According to r2SCAN, Cd1 Ge2 Mn1 Na1 (P2$_1$/m) has a mass density of 5.26 g/cm3, an energy relative to competing phases of 71 meV per atom, a cohesive energy of 2.71 eV atom⁻¹ and a DOS at the Fermi level of 0.25 per eV per atom.
At the r2SCAN level, Th2PtH4 (I4/mcm) shows a mass density of 12.30 g/cm3, a cohesive energy of 4.54 eV atom⁻¹ and a DOS at the Fermi level of 0.496 per eV per atom.
At the PBE level, Cs5 Mn1 S4 (I$\bar{4}$) shows a mass density of 3.55 g/cm3, an energy relative to competing phases of 48 meV per atom and a cohesive energy of 2.94 eV atom⁻¹.
At the r²SCAN+rVV10 level, Cs1 P2 Pd2 (Cmcm) (no spin) shows a mass density of 5.57 g/cm3, a cohesive energy of 3.95 eV atom⁻¹ and a DOS at the Fermi level of 0.279 per eV per atom.
At the r2SCAN level, As1 Ca2 Rh3 (R$\bar{3}$m) shows a mass density of 7.34 g/cm3, a cohesive energy of 4.63 eV atom⁻¹ and a DOS at the Fermi level of 0.483 per eV per atom.
At the r2SCAN level, Li1 Nb1 Te2 (P$\bar{3}$m1) shows a mass density of 6.11 g/cm3, an energy relative to competing phases of 123 meV per atom, a cohesive energy of 3.81 eV atom⁻¹ and a DOS at the Fermi level of 0.41 per eV per atom.
According to r2SCAN, Hf1 K2 O6 Rh1 (Fm$\bar{3}$m) has a mass density of 5.95 g/cm3, a cohesive energy of 4.99 eV atom⁻¹ and a DOS at the Fermi level of 0.106 per eV per atom.
According to PBE, Ni7 Zr2 (C2/m) has a mass density of 8.42 g/cm3, an energy relative to competing phases of -12 meV per atom, a cohesive energy of 5.52 eV atom⁻¹ and a DOS at the Fermi level of 0.86 per eV per atom.